Calculated properties

YScO3(110) grown on WS2(0001); r2SCAN+rVV10; ideal work of separation: 0.391 J/m^2; minimum distance across the interface d_min: 2.99 angstrom; interfacial dipole: -0.158 eV
SeOClF [Pca21, No. 29]; r2SCAN+D4; magnetic moment: 0.00 μ_B/atom
Rb2SiAs2 [Ibam, No. 72]; r2SCAN+rVV10; B/G ratio: 2.48; longitudinal wave velocity: 3.14 km s⁻¹; transverse wave speed cT: 1.61 km s⁻¹; average elastic wave velocity vm: 1.80 km s⁻¹; θD: 170 K; κL,min: 0.35 W/(m K)
AgCuSiSSe2 [P21, No. 4]; HSE06; heat of formation: -0.43 eV per atom
Ta5Ti2 [I4/mmm, No. 139], neutral vacant Ti site (Va_Ti), 35-atom cell; r²SCAN (remark: doubtful: the cell's symmetry or starting geometry may have kept it from a lower structure); average displacement of first-nearest-neighbor atoms away from the defect site: -0.101 angstrom; maximum host-atom displacement: 0.392 angstrom
W2AgYO8 [P2/c, No. 13]; r²SCAN; silver electric field gradient (Vzz): -3.83 ×10²¹ V/m²; asymmetry parameter of the electric field gradient at Ag: 0.90; yttrium electric field gradient (Vzz): 7.86 ×10²¹ V/m²; asymmetry parameter of the electric field gradient at Y: 0.66; tungsten electric field gradient (Vzz): -24.1 ×10²¹ V/m²; asymmetry parameter of the electric field gradient at W: 0.44
Pb2CaSrS4 [Imma, No. 74]; HSE06; atomic volume: 26.1 Å³/atom
HgCeCs2Cl6 [Pmmn, No. 59]; r2SCAN+rVV10; shortest Ce–Cl bond length: 2.61 angstrom; shortest Hg–Cl bond length: 3.26 angstrom; shortest Cs–Cl bond length: 3.50 angstrom
4H-SiC, Ca substituting for C (Ca_C), site 2b at 1/3 2/3 0.44; r2SCAN with HSE06 band edges; no. of unpaired e⁻ (charge +4): 0.00; no. of unpaired e⁻ (charge +3): 1; no. of unpaired e⁻ (charge +2): 0.00; no. of unpaired e⁻ (charge -1): 1; no. of unpaired e⁻ (charge -2): 0.00
CrNaCs2O4 [P21, No. 4]; r2SCAN+U; energy above the convex hull: 0.0 meV atom⁻¹; calculated density: 4.38 g/cm3
CrAlGaF6 [C2, No. 5]; r2SCAN+U and HSE06 (remark: signs depend on the cell's orientation); piezoelectric coefficient e14: 0.09 C/m²; piezoelectric coefficient e16: 0.09 C/m²; piezoelectric coefficient e21: 0.50 C/m²; piezoelectric coefficient e22: 0.27 C/m²; piezoelectric coefficient e23: 0.22 C/m²; piezoelectric coefficient e25: 0.09 C/m²
Cs2CdFe3F12 [C2/m]; r2SCAN+U; computed E_gap: 0.71 eV
AuIrNb6 (211) surface [Pm-3, No. 200]; r²SCAN; E_surf: 2.56 J/m^2
AgHg2AlO4 [I-42m]; rVV10 (remark: doubtful: it includes the strain energy of another functional's geometry); heat of formation: -1.13 eV per atom
Al4GaN2P3 [I-4m2, No. 119]; MACE-MPA-0+D3(BJ) (machine-learned potential); bulk modulus: 115 GPa
Ag2Te2Se [C2/m, No. 12]; r²SCAN; a-axis lattice constant: 7.270 angstrom; length of lattice vector b: 4.152 angstrom; lattice constant c: 9.076 angstrom; calculated density: 6.932 g/cm3; mean nearest-neighbour distance: 2.762 angstrom; conventional unit cell angle β: 105.9 degrees
CrInTeO6 [P-31c, No. 163]; HSE06; computed minimum direct energy gap: 3.13 eV; computed fundamental gap including spin–orbit effects: 2.98 eV
Al2Fe3Si3O12 [Cc, No. 9]; r2SCAN+U and HSE06; highest longitudinal piezoelectric constant e: 0.26 C/m²; maximum longitudinal piezoelectric coefficient d33*: 1.0 pC/N; highest piezoelectric d constant for shear deformation: 1.2 pC/N; absolute value of the hydrostatic piezoelectric charge coefficient: 0.6 pC/N; largest longitudinal piezoelectric voltage constant: 8.7 mV m/N; maximum k_t²: 0.2 %
SrMnRhAs2 [I-4m2]; r²SCAN; stiffness coefficient c11: 129 GPa; stiffness coefficient c12: 39.7 GPa; stiffness coefficient c13: 54.4 GPa; stiffness coefficient c33: 78.4 GPa; stiffness coefficient c44: 29.9 GPa; stiffness coefficient c66: 35.3 GPa
SnCuRu2Sc4 [R-3m, No. 166]; r²SCAN; imaginary part of the interband dielectric function at 0.5 eV: 74; imaginary part of the interband dielectric function at 0.75 eV: 45; imaginary part of the interband dielectric function at 1 eV: 37; imaginary part of the interband dielectric function at 1.25 eV: 24; imaginary part of the interband dielectric function at 1.5 eV: 15; imaginary part of the interband dielectric function at 2 eV: 13
CoS2O8 [P1, No. 1]; r2SCAN+U; heat of formation: -1.20 eV per atom
BiZn2Au10 [Fmmm, No. 69]; r²SCAN; product of resistivity and electron mean free path along the least favourable axis: 18.7 ×10⁻¹⁶ Ω m²
IrRhNi [Imm2, No. 44]; r²SCAN; nickel electric field gradient (Vzz): -2.79 ×10²¹ V/m²; asymmetry parameter of the electric field gradient at Ni: 0.57; absolute value of the nuclear quadrupole coupling constant of nickel: 10.9 MHz; highest Ni NQR frequency: 5.76 MHz; rhodium electric field gradient (Vzz): 2.54 ×10²¹ V/m²; asymmetry parameter of the electric field gradient at Rh: 0.71
TlAuBr3 [Cmc21]; r2SCAN+rVV10; heat of formation: -0.49 eV per atom
Hf5Si4 [P41212, No. 92], at 600 K; r²SCAN; 50% quantile of the κL-weighted phonon frequency distribution for a 100 nm grain size: 60 1/cm; 90% quantile of the κL-weighted phonon frequency distribution for a 100 nm grain size: 85 1/cm
GaCuTeS [Cc, No. 9]; r²SCAN (remark: signs depend on the cell's orientation); piezoelectric coefficient d11: -1.3 pC/N; piezoelectric coefficient d12: 0.0 pC/N; piezoelectric coefficient d13: 0.2 pC/N; piezoelectric coefficient d15: 1.1 pC/N; piezoelectric coefficient d24: -1.3 pC/N; piezoelectric coefficient d26: 1.9 pC/N
HfZnN2 [P3m1, No. 156]; AMSET without the carriers' screening of phonons (r2SCAN's bands fitted to HSE06's, with spin-orbit coupling); μp at 600 K from AMSET: 21 cm² V⁻¹ s⁻¹; (S²σ)_max for hole doping (AMSET, T = 600 K): 8.4 μW/(cm K²); S (AMSET, p = 10¹⁹ cm⁻³, T = 600 K): 332 μV/K; maximum p-type thermoelectric figure of merit at 600 K (assumed κL): 0.34; μh (AMSET, 600 K, second-best axis): 28 cm² V⁻¹ s⁻¹; hole POP scattering rate at 600 K (undoped crystal): 125.0 per ps
La3Pd2Au4 [C2/m]; r²SCAN; N_5d(EF) of La in states/(eV·La atom): 1.03; N_4f(EF) of La in states/(eV·La atom): 0.11; N_4d(EF) of Pd in states/(eV·Pd atom): 0.15; N_5d(EF) of Au in states/(eV·Au atom): 0.057
Au3La2Sr [Cmmm, No. 65]; r²SCAN; bulk modulus: 61 GPa
Ag3AsS4(110) grown on AgCd2GaS4(110); r2SCAN+rVV10; ideal work of separation: 0.71 J/m^2; minimum distance across the interface d_min: 2.50 angstrom; interfacial dipole: -0.20 eV
Ca2Ge7O16 [P-4b2, No. 117], Ca vacancy migration, ion charge: 2, path: the easiest; r2SCAN on a learned potential's paths; barrier height for migration: 1.33 eV
Sr3Ga3NbSi2O14 [P321], at 600 K; r²SCAN; median phonon mean free path for heat conduction: 3.2 nm; median phonon group velocity (heat-carrying modes): 2.7 km s⁻¹; median phonon scattering time for heat-carrying modes: 1.5 ps